| Crystal | Space group | Functional | Result |
|---|---|---|---|
| CdCl2-type NiCl2 | #166 | r²SCAN+rVV10 | unit-cell volume (hexagonal axes) 175.7 Å³; number of formula units Z 3 |
| monoclinic Ge6Si3C | #8 | PET-OMat-S (machine-learned potential) | unit-cell volume 400.2 Å³; number of formula units Z 2 |
| orthorhombic ZnBeI4 | #23 | SevenNet-l3i5+D3(BJ) (machine-learned potential) | unit cell volume 407.3 Å³; number of atoms in the cell 12; volume per atom 33.94 Å³ |
| tetragonal HfAsP | #129 | r2SCAN meta-GGA | unit-cell volume (Z = 2) 104.7 Å³; volume per atom 17.45 Å³ |
| hcp Ho | #194 | optB88-vdW | unit cell volume (2 atoms) 60.60 Å³ |
| monoclinic Nb2PdO6 | #15 | r2SCAN meta-GGA | unit cell volume (36 atoms) 470.2 Å³ |
| rhombohedral Tl2Au3Te2 | #166 | r²SCAN+rVV10 | unit-cell volume (hexagonal axes) 569.9 Å³; number of formula units Z 3 |
| tetragonal CoFe4Y5B5 | #85 | r2SCAN meta-GGA | volume of the conventional unit cell 476.1 Å³; number of formula units Z 2 |
| orthorhombic AuPt | #59 | DFT-LDA | volume of the conventional unit cell 63.13 Å³; number of atoms in the cell 4 |
| monoclinic ZrGe2SiO8 | #5 | GGA-PBEsol | volume of the unit cell (Z = 2) 403.9 Å³ |
| monoclinic CsHTe | #11 | r2SCAN meta-GGA | cell volume (Z = 2) 238.9 Å³ |
| monoclinic ScCuSrF6 | #4 | r2SCAN meta-GGA | unit cell volume 491.8 Å³; number of formula units Z 4 |